Computed values

According to sX-LDA, In4Al2P3Sb3 [P3m1] (-0.8% uniaxial strain along [11-20]) has a calculated bandgap of 0.0 eV. At the r2SCAN meta-GGA level, Cd5OS4 [I-4] (temperature: 300) shows a max. principal κ$_L$ (300 K, BTE, r2SCAN) of 7.13 W/(m·K), an isotopically pure average lattice thermal conductivity at 300 K (r2SCAN, BTE) of 6.72 W/(m·K), a relative weight of four-phonon processes in the scattering of heat-conducting phonons at 300 K (r2SCAN Boltzmann transport) of 22.0 %, a r2SCAN BTE mean free path Λ$_{50}$ at 50% thermal conductivity accumulation at 300 K of 117.2 nm, a r2SCAN-BTE κ$_l$ ∥ a at 300 K of 7.13 W/(m·K) and a BTE-calculated b-direction phonon thermal conductivity κ$_{ph}$ at 300 K in r2SCAN of 7.13 W/(m·K).